Simulation summary

Within PBEsol, Ge substituting for Ti in TiO2 (Fd-3m) (1 in 8) is found to have a substitution energy E_sub of 4.09 eV.
Within SevenNet-l3i5 (machine-learned potential), a substitutional Cl impurity at the O site (Cl_O) (next to 1 Pt and 2 Ru) in RuPtO4 (Cmmm) (1 in 16) is found to have a substitution energy E_sub of 2.50 eV.
Within RPBE, B substituting for Si (site 2 of 2) in GeSi5N8 (I-4) (1 in 10) (remark: doubtful: it includes the strain energy of another functional's geometry) is found to have a substitution energy E_sub of 2.44 eV.
A substitutional Be impurity at the Cu site (Be_Cu) in MgCuAs (P4/nmm) (1 in 8) was studied in SevenNet-0 (machine-learned potential), where its substitution energy E_sub equals 0.38 eV.
Within r2SCAN+rVV10, a substitutional Pb impurity at the Ga site (Pb_Ga) (site 5 of 5) in Ga5AlN6 (P3m1) (1 in 20) is found to have a substitution energy E_sub of 4.92 eV.
A substitutional Hf impurity at the Ti site (Hf_Ti) (site 3 of 3) in VTi3Si4 (Pmmm) (1 in 12) was studied in r²SCAN (remark: doubtful: it includes the strain energy of another functional's geometry), where its substitution energy E_sub equals 0.41 eV.
P substituting for Te (6-fold site) in InSbSTe2 (R3m) (1 in 14) was studied in MACE-MPA-0 (machine-learned potential) (remark: doubtful: it includes the strain energy of another functional's geometry), where its substitution energy E_sub equals 1.21 eV.
Within LDA, a substitutional Ge impurity at the Al site (Ge_Al) (site 1 of 3) in ordered In0.25Al0.75N (P3m1) (1 in 12) (remark: doubtful: it includes the strain energy of another functional's geometry) is found to have a substitution energy E_sub of 3.51 eV.
Ti substituting for Hf in rock-salt HfC (Fm-3m) (1 in 16) was studied in PET-MAD-S 1.6 (machine-learned potential), where its substitution energy E_sub equals 0.35 eV.
A substitutional Ge impurity at the Al site (Ge_Al) (next to 9 Al and 3 Cu) in CuAl3 (C2/m) (1 in 27) was studied in PET-OMAD-S (machine-learned potential), where its substitution energy E_sub equals 0.33 eV.
A substitutional Ce impurity at the In site (Ce_In) (site 2 of 2) in bixbyite In2O3 (1 in 16) was studied in r²SCAN (remark: doubtful), where its substitution energy E_sub equals -3.97 eV.
A substitutional P impurity at the B site (P_B) in Mo5B2Si (Fmmm) (1 in 8) was studied in LDA (remark: doubtful: it includes the strain energy of another functional's geometry), where its substitution energy E_sub equals 0.49 eV.
A substitutional Bi impurity at the Nb site (Bi_Nb) (site 3 of 3) in TaNbCN (Pm) (1 in 6) was studied in SevenNet-0 (machine-learned potential), where its substitution energy E_sub equals 5.97 eV.
Within MACE-MPA-0+D3(BJ) (machine-learned potential), a substitutional B impurity at the C site (B_C) (site 2 of 6) in SnSi5C6 (P3m1) (1 in 24) is found to have a substitution energy E_sub of 1.59 eV.
A substitutional Ga impurity at the Si site (Ga_Si) (10-fold site) in TiTaSi4 (F222) (1 in 24) was studied in PET-OMAD-S (machine-learned potential), where its substitution energy E_sub equals 0.48 eV.
A substitutional In impurity at the W site (In_W) in ordered W0.5Mo0.5STe (P3m1) (1 in 4) was studied in optB88-vdW (remark: doubtful: it includes the strain energy of another functional's geometry), where its substitution energy E_sub equals 3.25 eV.
A substitutional Au impurity at the Zn site (Au_Zn) in ordered Mg0.75Zn0.25O (Cmmm) (1 in 4) was studied in MACE-MPA-0 (machine-learned potential), where its substitution energy E_sub equals 4.69 eV.
C substituting for N (site 1 of 3) in TaNb4N5 (P-6m2) (1 in 20) was studied in r²SCAN (remark: doubtful: it includes the strain energy of another functional's geometry), where its substitution energy E_sub equals 1.83 eV.
A substitutional S impurity at the N site (S_N) in Zr2CN (R-3m) (1 in 7) was studied in optB88-vdW (remark: doubtful: it includes the strain energy of another functional's geometry), where its substitution energy E_sub equals 1.86 eV.
A substitutional Te impurity at the As site (Te_As) (next to 2 Al and 2 Ga) in Ga2AlAs3 (Imm2) (1 in 15) was studied in PBE (remark: doubtful), where its substitution energy E_sub equals 0.93 eV.
Within LDA, Zn substituting for Ga (site 1 of 4) in Ga4Te2SeS (P3m1) (1 in 16) (remark: doubtful: it includes the strain energy of another functional's geometry) is found to have a substitution energy E_sub of 0.26 eV.
A substitutional Se impurity at the Bi site (Se_Bi) in Li3Bi (P63/mmc) (1 in 6) was studied in PBEsol, where its substitution energy E_sub equals -0.73 eV.
A substitutional As impurity at the S site (As_S) (next to 3 In) in ordered In0.25Ga0.75Se0.5S0.5 (P3m1) (1 in 8) was studied in PET-OMat-S+D3(BJ) (machine-learned potential), where its substitution energy E_sub equals 2.03 eV.
Within PBEsol, a substitutional Sb impurity at the Ge site (Sb_Ge) (site 3 of 4) in Ge4Si3C3 (Cm) (1 in 12) (remark: doubtful) is found to have a substitution energy E_sub of 1.74 eV.
A substitutional Fe impurity at the Mo site (Fe_Mo) (site 1 of 2) in MoSiC2 (P3m1) (1 in 8) was studied in MACE-MPA-0 (machine-learned potential), where its substitution energy E_sub equals 0.99 eV.
Within PBE+D3(BJ), a substitutional As impurity at the Se site (As_Se) in WSSe (P-3m1) (1 in 8) is found to have a substitution energy E_sub of 1.46 eV.
Within PBE, Fe substituting for Ga (next to 1 As and 3 Sb) in Ga2AlAs2Sb (P3m1) (1 in 8) (remark: doubtful) is found to have a substitution energy E_sub of 1.43 eV.
Within PET-MAD-S 1.6 (machine-learned potential), a substitutional Sc impurity at the Mo site (Sc_Mo) (site 2 of 2) in NbWMo2S8 (P3m1) (1 in 6) (remark: doubtful: it includes the strain energy of another functional's geometry) is found to have a substitution energy E_sub of -0.59 eV.
A substitutional Bi impurity at the Si site (Bi_Si) (site 1 of 2) in G-phase Ta6Ni16Si7 (1 in 7) was studied in PBEsol (remark: doubtful), where its substitution energy E_sub equals 4.99 eV.
A substitutional Sb impurity at the S site (Sb_S) (next to 2 Pt and 1 Ta) in TaPt3S2Se6 (Pm) (1 in 6) was studied in PBE (remark: doubtful: it includes the strain energy of another functional's geometry), where its substitution energy E_sub equals 1.01 eV.
Within PBE, a substitutional Pb impurity at the Bi site (Pb_Bi) in a sheet of BiSbSeTe2 (1 in 4) (remark: doubtful) is found to have a substitution energy E_sub of 0.48 eV.
Within PBE, Bi substituting for Ge in WGeSi (I4mm) (1 in 9) (remark: doubtful: it includes the strain energy of another functional's geometry) is found to have a substitution energy E_sub of 3.07 eV.